Calculated properties

Sc₃ZrNi₄ (#166) was studied in r2SCAN, where its Sc 3d projected DOS at the Fermi level (states/eV per Sc atom) equals 0.52, its Zr 4d projected DOS at the Fermi level (states/eV per Zr atom) equals 0.79 and its Ni 3d projected DOS at the Fermi level (states/eV per Ni atom) equals 0.46.
V₂Ni₃Pt₄ (#12) was studied in r2SCAN, where its V 3d projected DOS at the Fermi level (states/eV per V atom) equals 1.07, its Ni 3d projected DOS at the Fermi level (states/eV per Ni atom) equals 0.94 and its Pt 5d projected DOS at the Fermi level (states/eV per Pt atom) equals 0.45.
Within r2SCAN, SrRh₄Ge₆ (#121) is found to have a Sr 4d projected DOS at the Fermi level (states/eV per Sr atom) of 0.13, a Rh 4d projected DOS at the Fermi level (states/eV per Rh atom) of 0.22, a Ge 4s projected DOS at the Fermi level (states/eV per Ge atom) of 0.017 and a Ge 4p projected DOS at the Fermi level (states/eV per Ge atom) of 0.17.
Within r2SCAN, Ca₂Zn₆Si₃ (#189) is found to have a Ca 3d projected DOS at the Fermi level (states/eV per Ca atom) of 0.34, a Zn 3d projected DOS at the Fermi level (states/eV per Zn atom) of 0.007 and a Si 3p projected DOS at the Fermi level (states/eV per Si atom) of 0.17.
Within r2SCAN, Ti₆FeTe₂ (#189) is found to have a Ti 3d projected DOS at the Fermi level (states/eV per Ti atom) of 0.93, a Fe 3d projected DOS at the Fermi level (states/eV per Fe atom) of 0.59, a Te 5s projected DOS at the Fermi level (states/eV per Te atom) of 0.006 and a Te 5p projected DOS at the Fermi level (states/eV per Te atom) of 0.035.
Within r2SCAN, Zr₂TiPt₉ (#123) is found to have a Zr 4d projected DOS at the Fermi level (states/eV per Zr atom) of 0.13, a Ti 3d projected DOS at the Fermi level (states/eV per Ti atom) of 0.95 and a Pt 5d projected DOS at the Fermi level (states/eV per Pt atom) of 0.044.
Within r2SCAN, Ca₂Au₃Zn₆ (#189) is found to have a Ca 3d projected DOS at the Fermi level (states/eV per Ca atom) of 0.38, an Au 5d projected DOS at the Fermi level (states/eV per Au atom) of 0.048 and a Zn 3d projected DOS at the Fermi level (states/eV per Zn atom) of 0.005.
MoCr2Ga (P42/mmc) was studied in r2SCAN, where its Mo 4d projected DOS at the Fermi level (states/eV per Mo atom) equals 0.63, its Cr 3d projected DOS at the Fermi level (states/eV per Cr atom) equals 0.55, its Ga 4s projected DOS at the Fermi level (states/eV per Ga atom) equals 0.019 and its Ga 4p projected DOS at the Fermi level (states/eV per Ga atom) equals 0.16.
TaWTe4 (Cm) was studied in r2SCAN+rVV10, where its Ta 5d projected DOS at the Fermi level (states/eV per Ta atom) equals 0.57, its W 5d projected DOS at the Fermi level (states/eV per W atom) equals 0.60, its Te 5s projected DOS at the Fermi level (states/eV per Te atom) equals 0.011 and its Te 5p projected DOS at the Fermi level (states/eV per Te atom) equals 0.26.
Ti₁₂MoSn₃ (#47) was studied in r2SCAN, where its Ti 3d projected DOS at the Fermi level (states/eV per Ti atom) equals 0.79, its Mo 4d projected DOS at the Fermi level (states/eV per Mo atom) equals 0.46, its Sn 5s projected DOS at the Fermi level (states/eV per Sn atom) equals 0.012 and its Sn 5p projected DOS at the Fermi level (states/eV per Sn atom) equals 0.15.
Cs₂Pd₂Au (#166) was studied in r2SCAN+rVV10, where its Pd 4d projected DOS at the Fermi level (states/eV per Pd atom) equals 0.48 and its Au 5d projected DOS at the Fermi level (states/eV per Au atom) equals 0.21.
Within r2SCAN, Na2Cu2Se3 (C2/m) is found to have a Cu 3d projected DOS at the Fermi level (states/eV per Cu atom) of 0.63 and a Se 4p projected DOS at the Fermi level (states/eV per Se atom) of 0.78.